DFT results

BaPd4SnP2 [P4/mmm, tetragonal] | DFT-r2SCAN | E above hull: 58 meV/atom | cohesive energy: 4.26 eV per atom | DOS(EF): 0.59 per eV per atom | unenhanced Sommerfeld coefficient γ: 11.04 mJ/(mol K²) | theoretical density: 7.53 g cm⁻³ | formation energy with SOC: -0.701 eV per atom
KTl2Pa3S8 [R3m, rhombohedral] | r²SCAN+rVV10 | E above hull: 118 meV/atom | cohesive energy: 5.11 eV per atom | DOS(EF): 0.24 per eV per atom | unenhanced Sommerfeld coefficient γ: 7.8 mJ/(mol K²) | theoretical density: 5.29 g cm⁻³ | formation energy with SOC: -1.468 eV per atom
Co4PdPt4 [I4/mmm, tetragonal] | DFT-r2SCAN | E above hull: 56 meV/atom | cohesive energy: 5.16 eV per atom | DOS(EF): 0.72 per eV per atom | unenhanced Sommerfeld coefficient γ: 15.21 mJ/(mol K²) | theoretical density: 15.36 g cm⁻³ | formation energy with SOC: -0.067 eV per atom
CrCoNi [Imm2, orthorhombic] | DFT-r2SCAN | E above hull: 158 meV/atom | cohesive energy: 4.15 eV per atom | DOS(EF): 0.81 per eV per atom | unenhanced Sommerfeld coefficient γ: 5.73 mJ/(mol K²) | theoretical density: 8.32 g cm⁻³; vs observed: CrCoNi (fcc, Fm-3m): density 8.295 g/cm³ (polycrystal)
ZrOs [Pm-3m, cubic] | DFT-r2SCAN | E above hull: 0.0 meV/atom | cohesive energy: 7.53 eV per atom | DOS(EF): 0.18 per eV per atom | unenhanced Sommerfeld coefficient γ: 0.84 mJ/(mol K²) | theoretical density: 13.33 g cm⁻³ | formation energy with SOC: -0.614 eV per atom
NiSn6Bi [C2/m] | DFT-r2SCAN | E above hull: 142 meV/atom | cohesive energy: 3.22 eV per atom | DOS(EF): 0.42 per eV per atom | unenhanced Sommerfeld coefficient γ: 7.92 mJ/(mol K²) | theoretical density: 7.03 g cm⁻³ | formation energy with SOC: 0.099 eV per atom
Dy3Ga5 [Pnma, orthorhombic] | DFT-r2SCAN | E above hull: 19 meV/atom | DOS(EF): 0.46 per eV per atom | unenhanced Sommerfeld coefficient γ: 8.56 mJ/(mol K²) | theoretical density: 8.34 g cm⁻³
Nb2VMo3 [P4/mmm, tetragonal] | DFT-r2SCAN | E above hull: 29 meV/atom | cohesive energy: 5.84 eV per atom | DOS(EF): 0.61 per eV per atom | unenhanced Sommerfeld coefficient γ: 8.70 mJ/(mol K²) | theoretical density: 9.13 g cm⁻³
YScP2 [P4/mmm] | DFT-r2SCAN | E above hull: 55 meV/atom | cohesive energy: 5.46 eV per atom | DOS(EF): 0.09 per eV per atom | unenhanced Sommerfeld coefficient γ: 0.84 mJ/(mol K²) | theoretical density: 3.87 g cm⁻³
TiNi14Al [P4/mmm, tetragonal] | DFT-r2SCAN | E above hull: 40 meV/atom | cohesive energy: 4.78 eV per atom | DOS(EF): 1.08 per eV per atom | unenhanced Sommerfeld coefficient γ: 40.8 mJ/(mol K²) | theoretical density: 8.56 g cm⁻³
Sc2Mn3Si5 [Ibam, orthorhombic] | DFT-r2SCAN | E above hull: 38 meV/atom | cohesive energy: 4.62 eV per atom | DOS(EF): 0.23 per eV per atom | unenhanced Sommerfeld coefficient γ: 5.5 mJ/(mol K²) | theoretical density: 4.60 g cm⁻³
La4SnBiN [Cmcm, orthorhombic] | r²SCAN+rVV10 | E above hull: 63 meV/atom | cohesive energy: 5.12 eV per atom | DOS(EF): 0.49 per eV per atom | unenhanced Sommerfeld coefficient γ: 8.12 mJ/(mol K²) | theoretical density: 7.05 g cm⁻³ | formation energy with SOC: -1.151 eV per atom
Ti6Ni2N [C2/m, monoclinic] | DFT-r2SCAN | E above hull: 33 meV/atom | cohesive energy: 5.35 eV per atom | DOS(EF): 0.80 per eV per atom | unenhanced Sommerfeld coefficient γ: 16.92 mJ/(mol K²) | theoretical density: 5.51 g cm⁻³
Nb6Pd5Au [Immm, orthorhombic] | DFT-r2SCAN | E above hull: 37 meV/atom | cohesive energy: 5.50 eV per atom | DOS(EF): 0.63 per eV per atom | unenhanced Sommerfeld coefficient γ: 17.9 mJ/(mol K²) | theoretical density: 10.94 g cm⁻³ | formation energy with SOC: -0.295 eV per atom
BaUTe4 [C2/m, monoclinic] | r²SCAN+rVV10 | E above hull: 0.0 meV/atom | cohesive energy: 4.30 eV per atom | DOS(EF): 0.44 per eV per atom | unenhanced Sommerfeld coefficient γ: 6.18 mJ/(mol K²) | theoretical density: 7.09 g cm⁻³ | formation energy with SOC: -1.244 eV per atom
Mg2ZrPd8 [C2/m, monoclinic] | DFT-r2SCAN | E above hull: 59 meV/atom | cohesive energy: 4.41 eV per atom | DOS(EF): 0.51 per eV per atom | unenhanced Sommerfeld coefficient γ: 13.2 mJ/(mol K²) | theoretical density: 9.54 g cm⁻³
SrCa2Ag2Ge2 [R-3m] | DFT-r2SCAN | E above hull: 33 meV/atom | cohesive energy: 3.30 eV per atom | DOS(EF): 0.12 per eV per atom | unenhanced Sommerfeld coefficient γ: 2.03 mJ/(mol K²) | theoretical density: 4.94 g cm⁻³
BaZn2GaP [I4mm, tetragonal] | DFT-r2SCAN | E above hull: 109 meV/atom | cohesive energy: 2.78 eV per atom | DOS(EF): 0.16 per eV per atom | unenhanced Sommerfeld coefficient γ: 1.90 mJ/(mol K²) | theoretical density: 5.86 g cm⁻³
CuFe2(PO4)3 [C2/c, monoclinic] | r²SCAN+U | E above hull: 82 meV/atom | DOS(EF): 0.26 per eV per atom | unenhanced Sommerfeld coefficient γ: 10.8 mJ/(mol K²) | theoretical density: 3.54 g cm⁻³
LiSr2AlSi2 [Ibam] | DFT-r2SCAN | E above hull: 0.0 meV/atom | cohesive energy: 3.51 eV per atom | DOS(EF): 0.04 per eV per atom | unenhanced Sommerfeld coefficient γ: 0.66 mJ/(mol K²) | theoretical density: 3.08 g cm⁻³
CuAuTe2 [C2/m, monoclinic] | r²SCAN+rVV10 | E above hull: 51 meV/atom | cohesive energy: 3.26 eV per atom | DOS(EF): 0.28 per eV per atom | unenhanced Sommerfeld coefficient γ: 2.68 mJ/(mol K²) | theoretical density: 8.98 g cm⁻³ | formation energy with SOC: -0.012 eV per atom
TiNi15Sb4 [P4/mmm, tetragonal] | DFT-r2SCAN | E above hull: 35 meV/atom | cohesive energy: 4.39 eV per atom | DOS(EF): 0.79 per eV per atom | unenhanced Sommerfeld coefficient γ: 37.2 mJ/(mol K²) | theoretical density: 9.52 g cm⁻³ | formation energy with SOC: -0.158 eV per atom
Pd5Pt6Al [Cmmm, orthorhombic] | DFT-r2SCAN | E above hull: 8 meV/atom | cohesive energy: 5.11 eV per atom | DOS(EF): 1.21 per eV per atom | unenhanced Sommerfeld coefficient γ: 34.2 mJ/(mol K²) | theoretical density: 16.04 g cm⁻³ | formation energy with SOC: -0.258 eV per atom
NaPd4P2 [Cmmm, orthorhombic] | DFT-r2SCAN | E above hull: 0.0 meV/atom | cohesive energy: 4.01 eV per atom | DOS(EF): 0.34 per eV per atom | unenhanced Sommerfeld coefficient γ: 5.60 mJ/(mol K²) | theoretical density: 7.72 g cm⁻³
CaHgSn [P6_3mc, hexagonal] | DFT-r2SCAN | E above hull: 0.0 meV/atom | cohesive energy: 2.54 eV per atom | DOS(EF): 0.12 per eV per atom | unenhanced Sommerfeld coefficient γ: 0.81 mJ/(mol K²) | theoretical density: 7.55 g cm⁻³ | formation energy with SOC: -0.640 eV per atom
YSnS [P4/nmm, tetragonal] | DFT-r2SCAN | E above hull: 79 meV/atom | cohesive energy: 4.92 eV per atom | DOS(EF): 0.36 per eV per atom | unenhanced Sommerfeld coefficient γ: 2.55 mJ/(mol K²) | theoretical density: 5.57 g cm⁻³ | formation energy with SOC: -1.477 eV per atom
TlAg5Te4 [Immm, orthorhombic] | r²SCAN+rVV10 | E above hull: 81 meV/atom | cohesive energy: 2.87 eV per atom | DOS(EF): 0.34 per eV per atom | unenhanced Sommerfeld coefficient γ: 7.9 mJ/(mol K²) | theoretical density: 7.63 g cm⁻³ | formation energy with SOC: -0.041 eV per atom
La5Co2Ag [I4/mcm, tetragonal] | DFT-r2SCAN | E above hull: 57 meV/atom | cohesive energy: 4.05 eV per atom | DOS(EF): 0.69 per eV per atom | unenhanced Sommerfeld coefficient γ: 12.96 mJ/(mol K²) | theoretical density: 6.95 g cm⁻³
ordered Ga0.75Al0.25 [I4/mmm, tetragonal] | DFT-r2SCAN | E above hull: 128 meV/atom | cohesive energy: 2.90 eV per atom | DOS(EF): 0.36 per eV per atom | unenhanced Sommerfeld coefficient γ: 0.84 mJ/(mol K²) | theoretical density: 5.71 g cm⁻³
Sr2ZnAl [Amm2, orthorhombic] | DFT-r2SCAN | E above hull: 32 meV/atom | cohesive energy: 2.36 eV per atom | DOS(EF): 0.73 per eV per atom | unenhanced Sommerfeld coefficient γ: 6.84 mJ/(mol K²) | theoretical density: 3.43 g cm⁻³
Mg3Zn2Ga2 [Immm, orthorhombic] | DFT-r2SCAN | E above hull: 43 meV/atom | cohesive energy: 2.09 eV per atom | DOS(EF): 0.27 per eV per atom | unenhanced Sommerfeld coefficient γ: 4.41 mJ/(mol K²) | theoretical density: 4.52 g cm⁻³
Zr4PtCu [P4/mmm, tetragonal] | DFT-r2SCAN | E above hull: 40 meV/atom | cohesive energy: 5.83 eV per atom | DOS(EF): 0.60 per eV per atom | unenhanced Sommerfeld coefficient γ: 8.52 mJ/(mol K²) | theoretical density: 8.74 g cm⁻³ | formation energy with SOC: -0.432 eV per atom